DFT results

rhombohedral MgCdSe₂(112̄0) [No. 166], thickness t = 5.9 Å / DFT (LDA) / workfunction 4.89 eV
trigonal CaPa₂S₆ [No. 162] / r²SCAN+rVV10 shifted to the HSE06 gap / refractive index in the long-wavelength limit 2.45 / high-frequency dielectric constant ε∞ 5.99 / index of refraction at 589 nm 2.65 / Δn (long-wavelength limit) 0.212 / birefringence Δn at 589 nm 0.280 / Abbe number 8.0